DFT results

Within r2SCAN+U and HSE06, Y2CrVO8 (F222) is found to have a total (electronic + ionic) dielectric constant of 12.3.

Within r2SCAN, TlPO3 (P21/c) is found to have a total (electronic + ionic) dielectric constant of 14.2.